| compound | space group | system | functional | remark | result |
|---|---|---|---|---|---|
| IrTi6As2 | P-62m, hexagonal | - | r²SCAN | - | ρ × λ (worst axis) 44.6 ×10⁻¹⁶ Ω m² |
| GdOS | Cmce, orthorhombic | - | r²SCAN | - | 3p orbital population per S atom (occupied states) 4.3; sulfur 3p band centre (filled states only, valence band top at zero) -3.73 eV |
| Ca8P5Br | I-4 | - | r2SCAN shifted to the HSE06 gap | - | long-wavelength refractive index 2.67; high-frequency relative permittivity 7.13; RI at 589 nm 3.04; long-wavelength birefringence 0.030; birefringence Δn at 589 nm 0.062; direct optical absorption onset E_onset at 1 μm⁻¹ 2.59 eV |
| CuPdBr6 | C2/m, monoclinic | - | PBEsol+DMFT | - | maximum long-time d-shell magnetic moment in the paramagnetic phase 0.033 μB; largest instantaneous d-shell moment m_inst 1.006 μB; quasiparticle mass renormalisation 1.004 |
| BaNb2O11P2 | R-3m, rhombohedral | - | r²SCAN | - | E_hull 4 meV per atom; cohesive energy per atom 6.16 eV per atom; mass per unit volume 3.95 g cm⁻³ |
| AuNiPt4 | P4/mmm, tetragonal | - | HSE | doubtful | volume 15.0 Å^3/atom |
| Sc3Te4 | C2/m | - | GGA-PBEsol | - | volume 27.6 Å^3/atom |
| NiCu2F9 | C2, monoclinic | - | r2SCAN+U and PBEsol+U | - | high-frequency relative permittivity 6.52; phonon contribution to the static permittivity 3.91; refractive index n 2.55; Δn 0.036; sub-bandgap reflectance 0.191; electronic polarisability 24.2 Å³ per formula unit |
| GaIn3PAs3 | P3m1, trigonal | (11-20) facet, 4.2 Å thick layer | PBEsol+D3(BJ) | - | VBM depth below vacuum 5.36 eV |
| Ca3Si4 | P63/m, hexagonal | - | r²SCAN | - | modulus of rigidity (G) 44.2 GPa; elastic modulus 107 GPa |
| Sc2PBi | P63/mmc, hexagonal | - | HSEsol+SOC | - | calculated band gap 0.00 eV |
| Ru2VB | Cmcm, orthorhombic | - | r²SCAN | - | mass per unit volume 9.57 g cm⁻³; signed distance to the hull of all other phases (positive above) 89 meV per atom; cohesive energy per atom 6.23 eV per atom; density of states at the Fermi level 0.87 per eV per atom |